Within r2SCAN, FeNiIrGa [F-43m] is found to have an E_hull of 32 meV per atom, a cohesive energy of 5.11 eV/atom, a D(E_F) of 0.86 per eV per atom, a γ_band of 8.08 mJ/(mol K²), a theoretical density of 12.18 g/cc and a formation energy with SOC of -0.279 eV/atom.
Within r2SCAN, Sc₂ZnGa₅ [Pbam, #55] is found to have an E_hull of 0.0 meV per atom, a cohesive energy of 3.48 eV/atom, a D(E_F) of 0.30 per eV per atom, a γ_band of 5.68 mJ/(mol K²) and a theoretical density of 6.30 g/cc.
Within r2SCAN, La2RhCu3As4 [P-4m2] is found to have an E_hull of 120 meV per atom, a cohesive energy of 4.43 eV/atom, a D(E_F) of 0.50 per eV per atom, a γ_band of 11.7 mJ/(mol K²) and a theoretical density of 7.84 g/cc.
Ca₂SnN₂ [Cmce, #64] was studied in r2SCAN, where its E_hull equals 0.0 meV per atom, its cohesive energy equals 4.23 eV/atom, its D(E_F) equals 0.04 per eV per atom, its γ_band equals 0.50 mJ/(mol K²), its theoretical density equals 4.40 g/cc and its formation energy with SOC equals -0.823 eV/atom.